DFT results

## SnIn₂ (space group I4/mmm)
r²SCAN results
remark: metallic, and in good metals electrons carry most of the heat
ratio of bulk modulus to shear modulus: 9.14
longitudinal sound velocity: 2.60 km/s
speed of sound (transverse waves): 0.80 km/s
average sound velocity: 0.92 km/s
Θ_D: 91 K
κ_L,min: 0.26 W/(m K)

## TiZr₁₄Hf (space group Amm2)
r²SCAN results
Fermi-level density of states g(E_F) in the presence of SOC: 1.13 per eV per atom
binding energy per atom relative to free atoms (SOC included): 5.49 eV per atom

## Ti₂In₂O₇ (space group C2/m)
HSE results
calculated minimum vertical gap between the valence and conduction bands: 4.86 eV
calculated band gap with SOC: 4.86 eV

## ReSmRa₂O₆ (space group Fm3̄m)
HSE results
remark: 4f levels left out
calculated VBM–CBM gap: 0.88 eV

## Ir₆SrSiSb₃ (space group P6̄m2)
r²SCAN results
average interband contribution to Im(ε) in the 800–2500 nm range: 24

## Bi₃AuPd₆ (space group C2/m)
r²SCAN results
imaginary part of the dielectric constant due to interband transitions at 3 eV: 12
imaginary part of the dielectric constant due to interband transitions at 5 eV: 6.7

## BaSrZrTaO6 (space group P42/mmc)
SevenNet-0 (machine-learned potential) results
modulus of rigidity (Hill average): 69.43 GPa
Young's modulus (Voigt–Reuss–Hill average): 181.1 GPa
Γ-point frequency of the computational cell's topmost phonon branch: 683.6 1/cm
relative energy E_rel (reference: F4̄3m ordering): -0.925 meV/atom
isotropic Poisson ratio (VRH): 0.304
speed of sound (longitudinal, polycrystalline): 6.015 km/s

## AlAu₂Y₆ (space group Immm)
r²SCAN results
smallest gold–gold separation d_min: 2.83 Å
minimum Y–Au interatomic distance: 2.84 Å
minimum Y–Al interatomic distance: 3.14 Å

## Ta₃LaO₉ (space group C2/m)
r²SCAN results
dω/dP of the highest-frequency phonon: 6.8 cm-1/GPa
mode Grüneisen parameter γ of the highest optical phonon: 1.54
minimum phonon Gruneisen parameter with a low-frequency cutoff of 50 cm-1: -5.6
bulk modulus (K): 221 GPa

## TiNiTeO₆ (space group P3̄1c), absolute temperature 600 K
r2SCAN+U results
median mean free path of heat-carrying phonons: 16 nm
median speed of heat-carrying phonons: 3.4 km/s
median lifetime of heat-carrying phonons: 3.8 ps

## AlCo₇ (space group Fm3̄m), -1.5% uniaxial strain parallel to [001]
PET-OMat-S (machine-learned potential) results
lowest optical-branch frequency at the BZ center (negative for an imaginary mode): 87.42 1/cm

## Nb₄Fe₂Sr₃O₁₁ (space group P4/mmm)
r²SCAN results
remark: the magnetic order is undecided
magnetic moment per atom: 0.00 μB/atom

## ZnAgCsSe₂ (space group Cmme)
r2SCAN+rVV10 results
E above hull: 11 meV/atom
cohesive energy of the solid: 3.07 eV per atom
density ρ: 5.45 g/cm^3

## rock-salt NaF
SCAN results
B_0: 60 GPa
lab value: bulk modulus 48.2 GPa (298 K, adiabatic, from single-crystal elastic constants, ultrasonic)

## FeCu₄La₄BaO₁₃ (1 1 0) surface (space group P4/m), half a layer of BaFeO termination above O
r²SCAN results
average surface stress (f_xx + f_yy)/2 (positive in tension): 0.8 N/m

## AgAlCr4S8 (space group F-43m)
r²SCAN results
largest local spin moment inside an integration sphere: 2.75 μB
energy of the lowest competing magnetic order relative to the lowest altermagnetic order: -48 meV per magnetic atom